formula, symmetry, case, functional, remark, result
Pd2PtIn, "P4/mmm, no. 123", -, r²SCAN, -, E_hull 14 meV/atom; cohesive energy 4.54 eV/atom; Fermi-level density of states 0.68 per eV per atom; Sommerfeld parameter γ from the bare DOS at EF 6.44 mJ/(mol K²); mass density 13.53 g/cm^3; formation energy E_f calculated with spin–orbit coupling (SOC) -0.453 eV/atom
Ni2Pd4P3, Amm2, -, r²SCAN, -, E_hull 55 meV/atom; cohesive energy 4.44 eV/atom; Fermi-level density of states 0.54 per eV per atom; Sommerfeld parameter γ from the bare DOS at EF 11.43 mJ/(mol K²); mass density 8.87 g/cm^3
Cs3Au2Br7, "I4/mmm, no. 139", -, r2SCAN+rVV10, -, E_hull 36 meV/atom; cohesive energy 2.86 eV/atom; Fermi-level density of states 0.13 per eV per atom; Sommerfeld parameter γ from the bare DOS at EF 3.6 mJ/(mol K²); mass density 5.52 g/cm^3; formation energy E_f calculated with spin–orbit coupling (SOC) -1.157 eV/atom
Y5InGe2, "I4/mcm, no. 140", -, r²SCAN, -, E_hull 9 meV/atom; cohesive energy 4.64 eV/atom; Fermi-level density of states 0.52 per eV per atom; Sommerfeld parameter γ from the bare DOS at EF 9.76 mJ/(mol K²); mass density 5.48 g/cm^3
TiWGe, "Pnma, no. 62", -, r²SCAN, -, E_hull 61 meV/atom; cohesive energy 5.90 eV/atom; Fermi-level density of states 0.43 per eV per atom; Sommerfeld parameter γ from the bare DOS at EF 3.03 mJ/(mol K²); mass density 10.65 g/cm^3; formation energy E_f calculated with spin–orbit coupling (SOC) -0.382 eV/atom
B2 TiRu, "Pm-3m, no. 221", -, PBEsol+DMFT, -, Sommerfeld coefficient 1.318 mJ/(mol K²)
CsCdH, Cmcm, -, r2SCAN+rVV10, -, E_hull 77 meV/atom; cohesive energy 1.63 eV/atom; Fermi-level density of states 0.17 per eV per atom; Sommerfeld parameter γ from the bare DOS at EF 1.23 mJ/(mol K²); mass density 4.75 g/cm^3
In6IrO12, "R-3, no. 148", -, r²SCAN, -, heat capacity Cv at 50 K 68 J/(mol K); heat capacity Cv at 100 K 165 J/(mol K); heat capacity Cv at 200 K 300 J/(mol K); heat capacity Cv at 298 K 372 J/(mol K); heat capacity Cv at 600 K 443 J/(mol K); heat capacity Cv at 1000 K 462 J/(mol K)
Sr2TlSi2, "Cmmm, no. 65", -, r²SCAN, -, E_hull 15 meV/atom; cohesive energy 3.47 eV/atom; Fermi-level density of states 0.40 per eV per atom; Sommerfeld parameter γ from the bare DOS at EF 4.70 mJ/(mol K²); mass density 5.16 g/cm^3; formation energy E_f calculated with spin–orbit coupling (SOC) -0.477 eV/atom
"amorphous tin aluminum gallium oxide (Al/(Sn+Al+Ga) = 0.25, Ga/(Sn+Al+Ga) = 0.16)", -, -, r2SCAN+rVV10, a learned potential made the glass, phonon contribution to the entropy at 300 K 2.15 k_B per atom; zero-point vibrational energy 74.3 meV/atom
ZrTi4Ni, P4/mmm, -, r²SCAN, -, E_hull 63 meV/atom; cohesive energy 4.94 eV/atom; Fermi-level density of states 0.97 per eV per atom; Sommerfeld parameter γ from the bare DOS at EF 13.80 mJ/(mol K²); mass density 5.60 g/cm^3
BaC2O2N2, "R-3c, no. 167", -, r²SCAN, -, heat capacity Cv at 50 K 25.9 J/(mol K); heat capacity Cv at 100 K 51.1 J/(mol K); heat capacity Cv at 200 K 77.7 J/(mol K); heat capacity Cv at 298 K 97.3 J/(mol K); heat capacity Cv at 600 K 137.2 J/(mol K); heat capacity Cv at 1000 K 157.5 J/(mol K)
Sc2Co3CuAu3, Cm, -, PBEsol+DMFT, -, Sommerfeld coefficient 68.049 mJ/(mol K²)
BaCuZnP2, "C2/m, no. 12", -, r²SCAN, -, E_hull 94 meV/atom; cohesive energy 3.49 eV/atom; Fermi-level density of states 0.30 per eV per atom; Sommerfeld parameter γ from the bare DOS at EF 3.50 mJ/(mol K²); mass density 5.01 g/cm^3
Li2VF5, "C2/c, no. 15", -, "r2SCAN+U, quasi-harmonic to first order, at constant pressure, with the electrons' part, if any", -, Cp(300 K) from r2SCAN+U 168.0 J/(mol K)
Ca2Pd2ZnGa, Ibam, -, r²SCAN, -, E_hull 83 meV/atom; cohesive energy 3.41 eV/atom; Fermi-level density of states 0.49 per eV per atom; Sommerfeld parameter γ from the bare DOS at EF 6.96 mJ/(mol K²); mass density 5.61 g/cm^3
CsCl-type PdIn, -, -, PET-OMAD-S (machine-learned potential), -, orientation-averaged linear thermal expansion coefficient αL(300 K) 18.28 ppm/K; average Grüneisen parameter at 300 K 2.942; Cp at 300 K 50.98 J/(mol K); S at 298.15 K 86.62 J/(mol K)
cubic perovskite SrNbO3, Pm-3m, at 15 GPa, PBEsol+DMFT, -, Sommerfeld coefficient 3.570 mJ/(mol K²)
V5Pt, "Cmmm, no. 65", -, PBEsol+DMFT, -, Sommerfeld coefficient 15.858 mJ/(mol K²)
Ca3Ta2O8, "Cmce, no. 64", -, r²SCAN, -, heat capacity Cv at 50 K 46 J/(mol K); heat capacity Cv at 100 K 116 J/(mol K); heat capacity Cv at 200 K 205 J/(mol K); heat capacity Cv at 298 K 251 J/(mol K); heat capacity Cv at 600 K 300 J/(mol K); heat capacity Cv at 1000 K 315 J/(mol K)
PrBi2O4I, "P4/mmm, no. 123", -, r²SCAN, -, heat capacity Cv at 50 K 56.8 J/(mol K); heat capacity Cv at 100 K 100.8 J/(mol K); heat capacity Cv at 200 K 152.0 J/(mol K); heat capacity Cv at 298 K 173.6 J/(mol K); heat capacity Cv at 600 K 192.0 J/(mol K); heat capacity Cv at 1000 K 196.8 J/(mol K)
Y6SbP3Se2, "C2/m, no. 12", -, r²SCAN, -, E_hull 20 meV/atom; cohesive energy 5.44 eV/atom; Fermi-level density of states 0.31 per eV per atom; Sommerfeld parameter γ from the bare DOS at EF 8.8 mJ/(mol K²); mass density 5.14 g/cm^3; formation energy E_f calculated with spin–orbit coupling (SOC) -1.900 eV/atom
amorphous aluminum silicon oxide (Al0.92Si0.08O1.54), -, -, r2SCAN+rVV10, a learned potential made the glass, phonon contribution to the entropy at 300 K 1.54 k_B per atom; zero-point vibrational energy 92.7 meV/atom
CaYAu2, "Amm2, no. 38", -, r²SCAN, -, E_hull 23 meV/atom; cohesive energy 4.14 eV/atom; Fermi-level density of states 0.51 per eV per atom; Sommerfeld parameter γ from the bare DOS at EF 4.84 mJ/(mol K²); mass density 8.95 g/cm^3; formation energy E_f calculated with spin–orbit coupling (SOC) -0.909 eV/atom